PBE gives antifluorite dirhodium phosphide a volume of the conventional unit cell (Z = 4) of 170.3 Å³. r²SCAN+rVV10 gives rock salt scandium(III) nitride a cell volume V of 91.25 Å³ and a number of formula units Z of 4. r2SCAN predicts that Nb4NiPt3 intermetallic (space group Fmm2) has a volume of the unit cell (Z = 4) of 504.5 Å³. LDA predicts that LaSi2NbO8 (space group I-4m2) has a volume of the conventional unit cell of 279.3 Å³ and a number of formula units Z of 2. PBEsol predicts that the gallium scandium indium nitride GaScInN3 (space group I4mm) has a unit cell volume (Z = 2) of 134.3 Å³ and a volume per atom of 11.19 Å³. r²SCAN+rVV10 gives the nickel scandium selenide NiScSe (space group P-1) a unit-cell volume of 1309 Å³ and a number of formula units Z of 24. PBE+U predicts that the lithium vanadium manganese fluoride Li6VMn2F18 (space group P321) has a volume of the unit cell (27 atoms) of 297.3 Å³. PBE predicts that the cerium iridium silicide CeIrSi2 (space group Cmcm) has a unit cell volume (16 atoms) of 296.8 Å³. revPBE gives chalcopyrite LiInTe2 (space group I-42d) a volume of the conventional unit cell (16 atoms) of 561.5 Å³. EAM (force field) gives fcc copper a cell volume V (4 atoms) of 47.24 Å³ and a volume per atom of 11.81 Å³. r2SCAN gives BeZn3Se3Te (space group R3m) a volume of the conventional unit cell (hexagonal axes) of 547.6 Å³, a number of atoms in the cell of 24 and a volume per atom of 22.82 Å³. PBE+D3 predicts that the potassium sodium selenide K5NaSe3 (space group P-62m) has a unit cell volume (Z = 1) of 322.1 Å³ and a volume per atom of 35.79 Å³. r²SCAN+U+rVV10 predicts that MnP4O11 (space group Cmme) has a volume of the unit cell (64 atoms) of 965.1 Å³. r2SCAN predicts that Co2Ru5 (space group C2/m) has a unit-cell volume (140 atoms) of 1789 Å³. r2SCAN gives the gold hafnium oxide AuHf7O16 (space group P1) a conventional cell volume (24 atoms) of 270.5 Å³ and a volume per atom of 11.27 Å³. r²SCANh predicts that tetrarooseveltite (bismuth orthoarsenate) has a unit-cell volume (Z = 4) of 301.2 Å³. GFN1-xTB (tight binding) gives the lithium indium carbide LiInC12 (space group P6/mmm) a cell volume (14 atoms) of 152.2 Å³ and a volume per atom of 10.87 Å³. PBE predicts that ilmenite lithium metaniobate has a unit cell volume (hexagonal axes) of 343.3 Å³ and a number of atoms in the cell of 30. r2SCAN predicts that alpha-tantalum oxide phosphate has a cell volume (14 atoms) of 165.8 Å³. PBEsol gives Hf10MoWCu4 intermetallic (space group Cmmm) (remark: doubtful: the cells may differ in a second way, such as a distortion that only some of them made, so their differences needn't come from the stated change) a unit cell volume (32 atoms) of 572.3 Å³. PET-OMat-S (machine-learned potential) gives TaPd8 intermetallic (space group I4/mmm) a cell volume V (18 atoms) of 277.3 Å³. r²SCAN+D3(BJ) predicts that the strontium copper nitride Sr6CuN (space group C2/m) has a unit cell volume (16 atoms) of 614.8 Å³. SevenNet-0 (machine-learned potential) predicts that the lithium silver hydride LiAg2H6 (space group P321) (remark: doubtful: it relaxed to a cell whose proportions differ from the given one's by over 8%) has a volume of the unit cell of 86.78 Å³ and a number of formula units Z of 1. rev-vdW-DF2 predicts that antimony(V) chloride (space group P63/mmc) has a cell volume V (12 atoms) of 376.6 Å³.